First-principles data

With r²SCAN+rVV10, we obtain for the (010) surface of SrAg2SiS4 [I222] a surface energy per unit area of 0.5 J/m².

Calculations on a (001) slab of CaPtO₃ [Cmcm] with r²SCAN+rVV10 yield a surface energy per unit area of 2.0 J/m².

Calculations on a (111̄) slab of C₁₈S₂F₁₀ [P1̄] with r²SCAN+D4 yield a surface energy per unit area of 0.1 J/m².

With GGA-PBEsol, we obtain for a (110) slab of V₄CrMn₃ [P4/mmm] (10.1 Å film) a surface energy per unit area of 3.4 J/m².